DFT results

| Compound | Symmetry | Theory | Remark | Formation energy [eV/atom] |
|---|---|---|---|---|
| AlIn2MnO6 | R3, No. 146 | AM05 | doubtful: it includes the strain energy of another functional's geometry | -1.86 |
| Cl6LiRb2V | C2/m, No. 12 | r2SCAN+U+rVV10 | - | -1.98 |
| Na4ZnP6O18·6H2O | P-1, No. 2 | r2SCAN | - | -1.85 |
| Al4CaO8Pb | P21, No. 4 | r2SCAN | - | -3.00 |